First-principles data

- monoclinic Pm₂MnCl₈ [C2/m]: r²SCAN+U+rVV10 (remark: 4f levels left out) ΔE_hull 39 meV atom⁻¹, calculated density 3.76 g/cc, total magnetization excluding 4f moments 5 μB per formula unit
- rhombohedral CdGa₄Sb₄Se [R3m]: r²SCAN+rVV10 BTE-calculated LTC along the a axis at 300 K using r2SCAN 12.83 W/mK, b-axis lattice thermal conductivity at 300 K from the Boltzmann transport equation with r2SCAN 12.83 W/mK, lattice thermal conductivity κ_L in the c direction at 300 K from the phonon BTE with the r2SCAN functional 7.74 W/mK, phonon mean-free-path at a normalised accumulated thermal conductivity of 0.5 at 300 K (Peierls–Boltzmann equation, r²SCAN) 125.1 nm, mean κ_lat at 300 K with no phonon–isotope scattering (r2SCAN phonon BTE) 11.35 W/mK, Γ_4ph/Γ_total of heat-carrying phonons at 300 K (r2SCAN, BTE) 17.6 %
- La2Pd4Sn3Ge [P-4m2]: r²SCAN wavelength of the dip in reflectivity 440 nm, reflectance R(λ_dip) 31 %
- tetragonal BaPr₂CuO₅ [P4/mbm]: r²SCAN shifted to the HSE06 gap (remark: 4f levels left out) photon energy hν at the 1 per micron onset of direct absorption 3.88 eV, computed energy difference ΔE (absorption onset minus band gap) 0.28 eV, photon energy hν at the 10 per micron onset of direct absorption 4.31 eV, optical absorption coefficient for vertical transitions at a wavelength of 589 nm 0.00 per μm, ideal solar conversion efficiency of a 0.5 micron thick PV cell without phonon-assisted absorption 0.1 %
- TiNi2Si [Fm-3m]: HSE06 mean atomic volume 11.8 Å3/atom
- monoclinic Ag₃S₂Br₂ [C2/m]: r²SCAN mean atomic volume 22.8 Å3/atom
- monoclinic SnGeSi₇C₃ [Cm], -4.5% biaxial strain in the (001) plane: MGGAC average DOS within approximately ±0.4 eV of the Fermi level 0.141 states/eV per atom
- monoclinic TiNbZn [C2/m]: r²SCAN calculated density 6.96 g/cc
- Pmn21 Ag3PS4(010) on F-43m AlP(111)A: r²SCAN+rVV10 work of separation W_sep 1.14 J/m², d_min (film–substrate) 2.35 angstrom, interface dipole barrier 0.461 eV
- cubic MgPd₂Sn [Fm-3m]: r²SCAN 1D u_rms(Mg) at 298 K 0.097 angstrom, 1D u_rms(Pd) at 298 K 0.112 angstrom, 1D u_rms(Sn) at 298 K 0.087 angstrom
- rhombohedral K₂LiAl₃F₁₂ [R-3m]: r²SCAN average Bader charge of K 0.93 e, average Bader charge of Li 0.93 e, average Bader charge of Al 2.64 e, average Bader charge of F -0.89 e
- orthorhombic V₂Ir₃Pt [Cmmm]: r²SCAN fractional change in magnetic moment per fractional change in volume 3.18, bulk modulus under hydrostatic loading 304 GPa
- cubic Zr₃CdH [Pm-3m]: r²SCAN Zr 4d projected DOS at the Fermi level (states/eV per Zr atom) 0.60, Cd 4d projected DOS at the Fermi level (states/eV per Cd atom) 0.014, H 1s projected DOS at the Fermi level (states/eV per H atom) 0.007
- tetragonal BaLa₅S₈ [I-4], neutral barium-on-lanthanum antisite defect (site 1 of 2), 28-atom cell, from the pure elements: MS1 (remark: doubtful: it includes the strain energy of another functional's geometry) ΔE_f -0.25 eV
- hexagonal Sc₅Ni₃ [P6₃/mcm]: r²SCAN absorption cross section per particle volume (C_abs/V) for a small sphere immersed in water, 400 to 700 nm 15 μm²/μm³, absorption cross section per particle volume (C_abs/V) for a small sphere immersed in water, 700 to 1350 nm 5.7 μm²/μm³
- cubic MoMnFeAl [F-43m]: rMS-RPBEl average DOS within approximately ±0.2 eV of the Fermi level 0.287 states/eV per atom, mean carrier speed at the Fermi energy 2.024 10⁵ m/s
- MoGa2 [Cmcm]: r²SCAN+rVV10 total magnetic moment per atom 0.00 μB per atom
- cubic YScPtPd [F-43m]: r²SCAN mean atomic volume 19.5 Å3/atom
- Rb4OBrCl [Cmcm]: HSE06 computed E_gap 1.70 eV
- cubic CoPtGe [F-43m], on the lattice of RhPtGe: PBEsol (remark: without LO-TO splitting) ω_max(Γ) 225 cm-1
- C14H14CdN2O5S2 [C2/c]: r²SCAN+rVV10 electric field gradient V_zz at S -21.8 ×10²¹ V/m², electric field gradient asymmetry η at the sulfur nucleus 0.85, unsigned quadrupole coupling constant (QCC) of S 36.6 MHz, highest zero-field quadrupole resonance frequency of the S nuclei 20.4 MHz
- cubic Sc₁₂Ni₆Ag [Im-3]: r²SCAN total magnetic moment per atom 0.18 μB per atom
- monoclinic Ba₂Mn(BO₃)₂ [C2/m]: r²SCAN+U and HSE06 highest polar longitudinal optical phonon frequency 1333 cm-1
- RuRh6Pt5 [Immm]: r²SCAN Ru 4d projected DOS at the Fermi level (states/eV per Ru atom) 1.59, Rh 4d projected DOS at the Fermi level (states/eV per Rh atom) 1.52, Pt 5d projected DOS at the Fermi level (states/eV per Pt atom) 1.12